Calculated properties

Al2Ru3La5 (I213, no. 199) / r2SCAN / heat capacity per unit mass at 300 K 0.237 J/(g K) / Cel 4 J/(mol K)